Simulation summary

## TiNi4Rh (space group F-43m)
DFT (r2SCAN) results
average Bader volume of Ti: 9.4 Å3
average Bader volume of Ni: 11.2 Å3
average Bader volume of Rh: 16.7 Å3

## Tl2F3 (space group C2/m)
DFT (r2SCAN) results
average Bader volume of Tl: 25.3 Å3
average Bader volume of F: 15.9 Å3

## rhombohedral BiGaI6K2 (space group R3, rhombohedral)
r²SCAN+rVV10 results
average Bader volume of K: 23.6 Å3
average Bader volume of Bi: 24.7 Å3
average Bader volume of Ga: 22.5 Å3
average Bader volume of I: 54.0 Å3

## monoclinic B2CdO6Sr2 (space group C2/m, monoclinic)
DFT (r2SCAN) results
average Bader volume of Sr: 16.2 Å3
average Bader volume of Cd: 13.8 Å3
average Bader volume of B: 1.6 Å3
average Bader volume of O: 14.4 Å3

## cubic AlGeTa6 (space group Pm-3, cubic)
DFT (r2SCAN) results
average Bader volume of Ta: 17.7 Å3
average Bader volume of Al: 12.6 Å3
average Bader volume of Ge: 18.9 Å3

## monoclinic C3H9Cl2CuNO2 (space group P2_1/c, monoclinic)
r²SCAN+rVV10 results
average Bader volume of N: 10.5 Å3
average Bader volume of H: 5.3 Å3
average Bader volume of Cu: 10.8 Å3
average Bader volume of C: 8.6 Å3
average Bader volume of O: 15.8 Å3
average Bader volume of Cl: 29.6 Å3

## C17H16BrNO (space group P21)
r²SCAN+rVV10 results
average Bader volume of C: 10.0 Å3
average Bader volume of H: 6.4 Å3
average Bader volume of O: 17.9 Å3
average Bader volume of N: 12.3 Å3
average Bader volume of Br: 36.5 Å3

## hexagonal CuPtY (space group P-6m2, hexagonal)
DFT (r2SCAN) results
average Bader volume of Y: 14.9 Å3
average Bader volume of Pt: 26.3 Å3
average Bader volume of Cu: 16.5 Å3

## Rb4H3Cl (space group Cmmm)
r²SCAN+rVV10 results
average Bader volume of Rb: 31.5 Å3
average Bader volume of H: 22.8 Å3
average Bader volume of Cl: 37.7 Å3

## Sr3YSn6 (space group R-3c)
DFT (r2SCAN) results
average Bader volume of Sr: 20.7 Å3
average Bader volume of Y: 18.8 Å3
average Bader volume of Sn: 39.1 Å3

## Li3AmO4 (space group I4/mmm)
DFT (r2SCAN) results
average Bader volume of Li: 3.1 Å3
average Bader volume of Am: 14.2 Å3
average Bader volume of O: 14.4 Å3

## tetragonal Hf2Sb3Sn (space group P-4m2, tetragonal)
DFT (r2SCAN) results
average Bader volume of Hf: 16.0 Å3
average Bader volume of Sn: 23.6 Å3
average Bader volume of Sb: 29.1 Å3

## monoclinic FLuO10Rb2Si4 (space group P2_1/m, monoclinic)
DFT (r2SCAN) results
average Bader volume of Rb: 26.0 Å3
average Bader volume of Lu: 11.9 Å3
average Bader volume of Si: 2.8 Å3
average Bader volume of O: 17.9 Å3
average Bader volume of F: 16.1 Å3

## Ni2MnSnO6 (space group R3)
r²SCAN+U results
average Bader volume of Ni: 8.7 Å3
average Bader volume of Mn: 6.9 Å3
average Bader volume of Sn: 9.9 Å3
average Bader volume of O: 11.3 Å3

## monoclinic Mn2S6SnTl2 (space group C2/m, monoclinic)
DFT (r2SCAN) results
average Bader volume of Tl: 30.0 Å3
average Bader volume of Mn: 10.3 Å3
average Bader volume of Sn: 14.4 Å3
average Bader volume of S: 26.3 Å3

## monoclinic C2Hf8N3 (space group C2/m, monoclinic)
DFT (r2SCAN) results
average Bader volume of Hf: 15.6 Å3
average Bader volume of C: 14.0 Å3
average Bader volume of N: 12.1 Å3

## triclinic C16H28Cl6MnN4 (space group P-1, triclinic)
r²SCAN+rVV10 results
average Bader volume of N: 12.4 Å3
average Bader volume of H: 4.8 Å3
average Bader volume of Mn: 11.4 Å3
average Bader volume of C: 10.1 Å3
average Bader volume of Cl: 31.8 Å3

## monoclinic CoPTa2 (space group P2_1/m, monoclinic)
DFT (r2SCAN) results
average Bader volume of Ta: 13.9 Å3
average Bader volume of Co: 13.3 Å3
average Bader volume of P: 15.9 Å3

## monoclinic PuSb2Te6Tl3 (space group C2/m, monoclinic)
r²SCAN+rVV10 results
average Bader volume of Tl: 31.9 Å3
average Bader volume of Pu: 23.8 Å3
average Bader volume of Sb: 25.6 Å3
average Bader volume of Te: 39.9 Å3

## tetragonal RhRu2Ta (space group P4/mmm, tetragonal)
DFT (r2SCAN) results
average Bader volume of Ta: 12.1 Å3
average Bader volume of Ru: 15.2 Å3
average Bader volume of Rh: 15.4 Å3

## Co3Fe4(PO4)6 (space group P-1)
r²SCAN+U results
average Bader volume of Co: 10.2 Å3
average Bader volume of Fe: 7.7 Å3
average Bader volume of P: 2.7 Å3
average Bader volume of O: 13.7 Å3

## triclinic C16H11N3O2 (space group P-1, triclinic)
r²SCAN+rVV10 results
average Bader volume of C: 9.9 Å3
average Bader volume of H: 6.1 Å3
average Bader volume of O: 18.1 Å3
average Bader volume of N: 13.6 Å3

## monoclinic silicon(IV) sulfide (SiS2) (space group P2_1/c, monoclinic)
r²SCAN+rVV10 results
average Bader volume of Si: 5.7 Å3
average Bader volume of S: 32.3 Å3

## monoclinic BiFeO5Zn (space group P2_1/c, monoclinic)
r²SCAN+U results
average Bader volume of Bi: 13.6 Å3
average Bader volume of Zn: 10.7 Å3
average Bader volume of Fe: 9.2 Å3
average Bader volume of O: 15.3 Å3